Calculated properties

Mg3NiV4P16O48 (space group P2)
functional: r2SCAN+U
volume of the unit cell (72 atoms): 867.6 Å³
volume per atom: 12.05 Å³

LuWC2 (space group R-3m)
functional: DFT-r2SCAN
volume of the unit cell (hexagonal axes, 12 atoms): 142.1 Å³
volume per atom: 11.84 Å³